Calculations on diantimony trisulfide (Sb$_{2}$S$_{3}$) [Pnma] with PBE+D3 yield a volume of the unit cell (Z = 4) of 496.3 Å³ and a volume per atom of 24.81 Å³.
Calculations on Al1 Sc5 [Cmmm] with DFT (r2SCAN) yield a volume of the unit cell (Z = 2) of 276.0 Å³.
With DFT-PBE, we obtain for Be1 Cd1 S1 Se1 [P3m1] a volume of the unit cell (4 atoms) of 85.74 Å³.
With DFT-PBEsol, we obtain for Ir1 Rh2 Ta3 [P4/mmm] a volume of the unit cell (Z = 1) of 92.76 Å³.
With DFT (r2SCAN), we obtain for TiPdPt4 [Cmmm] a volume of the unit cell (Z = 2) of 180.8 Å³.
Calculations on C3 Ge1 Si4 [Pmc2$_{1}$] with PET-MAD-S 1.6 (machine-learned potential) yield a volume of the unit cell of 199.4 Å³ and a number of atoms in the cell of 16.
With DFT-PBEsol, we obtain for strontium disulfide (SrS$_{2}$) [Immm] a volume of the unit cell of 153.1 Å³ and a number of formula units Z of 2.
Calculations on FeO [C2/c] with PBE0 yield a volume of the unit cell (16 atoms) of 162.6 Å³.
Calculations on Al5N4As [R-3m] with DFT (LDA) yield a volume of the unit cell (hexagonal axes) of 302.2 Å³ and a number of atoms in the cell of 30.
With hybrid DFT (HSE06), we obtain for B1 Li1 Mg1 N2 [I-4m2] a volume of the unit cell of 125.9 Å³ and a number of atoms in the cell of 10.
Calculations on Al2 Cu2 Pt1 Ru1 [Fmm2] with DFT-PBEsol yield a volume of the unit cell of 330.4 Å³ and a number of formula units Z of 4.
Calculations on C4H3BrN2 [P21/c] with PET-OMat-S+D3(BJ) (machine-learned potential) yield a volume of the unit cell of 492.7 Å³, a number of formula units Z of 4 and a volume per atom of 12.32 Å³.